compound; space group; method; result
monoclinic Ba3HO8PSi; C2; r2SCAN; "unit cell volume 793.0 Å³; number of atoms in the cell 56"
HfOS; P213; r2SCAN; "unit cell volume 181.4 Å³; number of atoms in the cell 12"
rhombohedral CoFePd3; R3m; EAM (force field); "unit cell volume (hexagonal axes) 203.5 Å³; number of atoms in the cell 15; volume per atom 13.56 Å³"
trigonal Pt3S8W; P-3m1; r2SCAN+rVV10; "unit cell volume (12 atoms) 227.4 Å³; volume per atom 18.95 Å³"
Cd5SeTe4; R3m; LDA; unit cell volume (hexagonal axes, 30 atoms) 941.9 Å³
cubic As4Ir4Na3; I-43m; r2SCAN; unit cell volume (Z = 2) 424.8 Å³
tetragonal Al3Ga2P5; I-4m2; PBE; "unit cell volume (20 atoms) 417.3 Å³; volume per atom 20.86 Å³"
monoclinic ZrO2; P21/c; r2SCANh; unit cell volume (Z = 4) 140.8 Å³
tetragonal CdO2Zn; P4/mmm; rev-vdW-DF2; "unit cell volume 49.10 Å³; number of formula units Z 1"
rhombohedral C8PbSi7; R3m; PET-OMAD-S (machine-learned potential); unit cell volume (hexagonal axes, Z = 3) 537.7 Å³
trigonal AlGa2Ni3; P-3m1; SevenNet-0 (machine-learned potential); "unit cell volume 73.31 Å³; number of formula units Z 1; volume per atom 12.22 Å³"
tetragonal GeHfZn2; P4/mmm; HSE06; "unit cell volume (4 atoms) 65.44 Å³; volume per atom 16.36 Å³"